Calculated properties

We ran r²SCAN+rVV10 on triclinic PtSi2As4 (No. 1) (no spin) and found that its mean atomic volume is 21.1 A^3/atom.
When orthorhombic Cs3H2F (No. 71) is calculated with HSE06 hybrid DFT, the theoretical direct gap Eg,dir is 3.840 eV, the median energy of optical transitions is 11.32 eV and the energy per atom referenced to the Cmcm structure is 0.63 meV/atom.
We ran r2SCAN meta-GGA on monoclinic Mn2V9 (No. 12) and found that its average interband ε₂ between 800 and 2500 nm is 43.
We ran r2SCAN meta-GGA on Cs2W2O7 (P21/c) and found that its average Bader volume per Cs atom is 32.7 Å³, its average Bader volume per W atom is 9.2 Å³ and its average Bader volume per O atom is 14.8 Å³.